Within DFT (r2SCAN), Ca3GeTe4 in R3m is found to have a mean electron mass of 0.33 electron masses.